Computed values

Task: estimate the DFT-r2SCAN result for tetragonal Sm4Si2O7Se3 (I4_1/amd, No. 141).
Answer: EFG Vzz (Si) -2.78 ×10²¹ V/m² and silicon electric field gradient (EFG) asymmetry parameter 0.95

Q: What does DFT-r2SCAN give for tetragonal Y2Ni3RuGa4 (P-4m2, No. 115)?
A: The EFG Vzz (Y) is -0.82 ×10²¹ V/m², the yttrium electric field gradient (EFG) asymmetry parameter is 0.34, the EFG Vzz (Ru) is 6.49 ×10²¹ V/m², the ruthenium electric field gradient (EFG) asymmetry parameter is 0.00, the size of the Ru NMR quadrupolar coupling CQ is 72.2 MHz and the highest nuclear quadrupole resonance frequency of ruthenium is 21.6 MHz.

Task: estimate the r2SCAN+rVV10 result for hexagonal YTe (P6_3/mmc, No. 194).
Answer: EFG Vzz (Y) -1.79 ×10²¹ V/m² and yttrium electric field gradient (EFG) asymmetry parameter 0.00

Q: What does DFT-r2SCAN give for orthorhombic Ba2Ag3Ge (Pmm2, No. 25)?
A: The EFG Vzz (Ge) is 3.63 ×10²¹ V/m², the germanium electric field gradient (EFG) asymmetry parameter is 0.21, the size of the Ge NMR quadrupolar coupling CQ is 17.2 MHz and the highest nuclear quadrupole resonance frequency of germanium is 2.86 MHz.

Q: What does r2SCAN+rVV10 give for triclinic C10H9FN2O4 (P-1, No. 2)?
A: The EFG Vzz (F) is 28.0 ×10²¹ V/m² and the fluorine electric field gradient (EFG) asymmetry parameter is 0.26.

Q: What does DFT-r2SCAN give for monoclinic ZnSnAsP (Cc, No. 9)?
A: The EFG Vzz (As) is -17.0 ×10²¹ V/m², the arsenic electric field gradient (EFG) asymmetry parameter is 0.55, the size of the As NMR quadrupolar coupling CQ is 128 MHz, the highest nuclear quadrupole resonance frequency of arsenic is 67.0 MHz, the EFG Vzz (P) is -6.37 ×10²¹ V/m² and the phosphorus electric field gradient (EFG) asymmetry parameter is 0.71.

Q: What does r2SCAN+U give for MgCrSiO5 (C2/c)?
A: The EFG Vzz (Mg) is 2.92 ×10²¹ V/m², the magnesium electric field gradient (EFG) asymmetry parameter is 0.44, the size of the Mg NMR quadrupolar coupling CQ is 14.1 MHz, the highest nuclear quadrupole resonance frequency of magnesium is 4.08 MHz, the EFG Vzz (Cr) is 5.43 ×10²¹ V/m² and the chromium electric field gradient (EFG) asymmetry parameter is 0.82.

Q: What does DFT-r2SCAN give for YPtIn6 (P4/mmm)?
A: The EFG Vzz (Y) is 4.56 ×10²¹ V/m² and the yttrium electric field gradient (EFG) asymmetry parameter is 0.00.

Task: estimate the DFT-r2SCAN result for orthorhombic TiCu3Au4 (Pmma, No. 51).
Answer: EFG Vzz (Ti) -0.07 ×10²¹ V/m², size of the Ti NMR quadrupolar coupling CQ 0.421 MHz and highest nuclear quadrupole resonance frequency of titanium 0.090 MHz

Task: estimate the DFT-r2SCAN result for orthorhombic Pd14CuBi (Amm2, No. 38).
Answer: EFG Vzz (Cu) 4.61 ×10²¹ V/m², copper electric field gradient (EFG) asymmetry parameter 0.07, size of the Cu NMR quadrupolar coupling CQ 24.5 MHz, highest nuclear quadrupole resonance frequency of copper 12.3 MHz, EFG Vzz (Bi) 9.56 ×10²¹ V/m² and bismuth electric field gradient (EFG) asymmetry parameter 0.46

Q: What does DFT-r2SCAN give for Zr4Os2C (Fd-3m)?
A: The EFG Vzz (C) is 0.45 ×10²¹ V/m² and the carbon electric field gradient (EFG) asymmetry parameter is 0.00.

Q: What does DFT-r2SCAN give for tetragonal Pd9AuZn2 (P4/mmm, No. 123)?
A: The EFG Vzz (Zn) is -0.30 ×10²¹ V/m², the zinc electric field gradient (EFG) asymmetry parameter is 0.00, the size of the Zn NMR quadrupolar coupling CQ is 0.892 MHz and the highest nuclear quadrupole resonance frequency of zinc is 0.268 MHz.

Q: What does DFT-r2SCAN give for KLiSi2O5 (P21)?
A: The EFG Vzz (K) is -1.93 ×10²¹ V/m², the potassium electric field gradient (EFG) asymmetry parameter is 0.64, the size of the K NMR quadrupolar coupling CQ is 2.81 MHz, the highest nuclear quadrupole resonance frequency of potassium is 1.50 MHz, the EFG Vzz (Li) is 0.20 ×10²¹ V/m² and the lithium electric field gradient (EFG) asymmetry parameter is 0.63.

Q: What does DFT-r2SCAN give for tetragonal NbZnGa2 (P4/mmm, No. 123)?
A: The EFG Vzz (Nb) is 0.94 ×10²¹ V/m², the niobium electric field gradient (EFG) asymmetry parameter is 0.00, the size of the Nb NMR quadrupolar coupling CQ is 7.28 MHz, the highest nuclear quadrupole resonance frequency of niobium is 1.21 MHz, the EFG Vzz (Zn) is 4.25 ×10²¹ V/m² and the zinc electric field gradient (EFG) asymmetry parameter is 0.00.

Task: estimate the r2SCAN+rVV10 result for Ba4AgZn (P4/mmm).
Answer: EFG Vzz (Ag) 1.49 ×10²¹ V/m², silver electric field gradient (EFG) asymmetry parameter 0.00, EFG Vzz (Zn) 1.25 ×10²¹ V/m², zinc electric field gradient (EFG) asymmetry parameter 0.00, size of the Zn NMR quadrupolar coupling CQ 3.69 MHz and highest nuclear quadrupole resonance frequency of zinc 1.11 MHz

Q: What does DFT-r2SCAN give for Sc2TiInN (P4/mmm)?
A: The EFG Vzz (Sc) is -5.89 ×10²¹ V/m², the scandium electric field gradient (EFG) asymmetry parameter is 0.21, the size of the Sc NMR quadrupolar coupling CQ is 31.3 MHz, the highest nuclear quadrupole resonance frequency of scandium is 6.68 MHz, the EFG Vzz (Ti) is -9.15 ×10²¹ V/m² and the titanium electric field gradient (EFG) asymmetry parameter is 0.00.